Simulation summary

Within GGA-PBEsol, pyrite-type Ir3Te8 in R-3, No. 148 is found to have a cell volume (hexagonal axes, Z = 3) of 791.3 Å³ and a volume per atom of 23.98 Å³.
trigonal Ba3Au2Cd2As4 in P-3m1, No. 164 was studied in HSE06 hybrid DFT, where its cell volume equals 303.6 Å³, its number of formula units Z equals 1 and its volume per atom equals 27.60 Å³.
Within r2SCAN meta-GGA, monoclinic Ca3ScNBiSb in C2/c, No. 15 is found to have a cell volume of 693.7 Å³, a number of atoms in the cell of 28 and a volume per atom of 24.78 Å³.
D022 vanadium trialuminide was studied in PET-OMAD-S (machine-learned potential), where its cell volume (Z = 2) equals 115.1 Å³ and its volume per atom equals 14.39 Å³.
hexagonal TaRhNi in P63/mmc, No. 194 was studied in PET-OMat-S (machine-learned potential), where its cell volume (6 atoms) equals 84.84 Å³.
Within PBEsol+D3(BJ), orthorhombic CdZn2Se3 in Imm2, No. 44 is found to have a cell volume (Z = 2) of 287.2 Å³.
orthorhombic calcium plumbate (Ca2PbO4) in Pbam, No. 55 was studied in HSE06 hybrid DFT, where its cell volume equals 192.5 Å³ and its number of formula units Z equals 2.
Ba2La2CuAgO8 in Amm2 was studied in r2SCAN meta-GGA, where its cell volume (Z = 2) equals 414.1 Å³ and its volume per atom equals 14.79 Å³.
trigonal In4B2N3As3 in P3m1, No. 156 was studied in r2SCAN meta-GGA, where its cell volume equals 207.7 Å³ and its number of atoms in the cell equals 12.
Within r2SCAN meta-GGA, orthorhombic Mo6BC3 in Amm2, No. 38 is found to have a cell volume (Z = 2) of 222.0 Å³.
Within PET-OMat-S (machine-learned potential), rhombohedral AlLaFe2O6 in R3, No. 146 is found to have a cell volume (hexagonal axes) of 343.6 Å³, a number of atoms in the cell of 30 and a volume per atom of 11.45 Å³.
Within GGA-PBEsol, tetragonal CsNaCa2Re2O10 in P4/nmm, No. 129 is found to have a cell volume of 567.0 Å³ and a number of formula units Z of 2.
orthorhombic palladium monogermanide was studied in vdW-DF-cx, where its cell volume (Z = 4) equals 128.8 Å³.
Within DFT-LDA, orthorhombic Sr2FeO3 in Immm, No. 71 is found to have a cell volume (Z = 2) of 162.5 Å³.
Within PET-OMAD-S (machine-learned potential), CsK3Na4Se4 in P-43m is found to have a cell volume of 400.8 Å³, a number of formula units Z of 1 and a volume per atom of 33.40 Å³.
cubic Ni2PbO4 in Fd-3m, No. 227 was studied in HISS, where its cell volume equals 642.5 Å³ and its number of atoms in the cell equals 56.